Calculated properties

## KNaS (Pnma)
r2SCAN+rVV10 results
unit cell volume (12 atoms): 293.6 Å³
volume per atom: 24.47 Å³

## RbTl2Bi (Fm-3m)
PW91 results
conventional cell volume: 570.7 Å³
number of formula units Z: 4

## Sc2Ge2S5 (P-3m1)
rev-vdW-DF2 results
conventional cell volume: 185.9 Å³
number of atoms in the cell: 9

## InGaAlN3 (Cm)
PBE+D3 results
unit-cell volume (24 atoms): 302.5 Å³